cubic Hf2CoNi (Fm-3m, no. 225)
functional: r2SCAN meta-GGA
calculated band gap: 0.0 eV

orthorhombic PbIn2S4 (Cmcm, no. 63)
functional: HSE06 hybrid DFT
calculated band gap: 1.1 eV

tetragonal zirconium(IV) oxide
functional: DFT (PBE)
unit-cell parameter a: 3.621 angstrom
c-axis lattice parameter: 5.283 angstrom
experiment: a = 5.11 Å (tetragonal, face-centred fluorite-type cell)

L10 CuAu(101) (P4/mmm, no. 123)
functional: RPBE
ΔE_O (RPBE): 1.67 eV

BiScO4 (Cmmm), electrons
functional: HSE06 + spin-orbit coupling
Seebeck coefficient α for a doping density of 1e+18/cm³ at 900 K: -483 μV K⁻¹
Seebeck coefficient α for a doping density of 1e+19/cm³ at 900 K: -288 μV K⁻¹
Seebeck coefficient α for a doping density of 1e+20/cm³ at 900 K: -123 μV K⁻¹

trigonal Ca4Sb2O9 (P-3c1, no. 165)
functional: HSE06 hybrid DFT
formation energy from the elements: -2.4 eV/atom

hafnium(0001) [P6_3/mmc] on carbon(110) [Fd-3m], lattice match 4
functional: r2SCAN+rVV10
remark: this method failed a lab check: work of separation
work of separation: 5.86 J/m^2

tetragonal TaZn (P4/nmm, no. 129)
functional: r2SCAN meta-GGA
DOS near EF (about ±0.4 eV): 0.751 states/eV per atom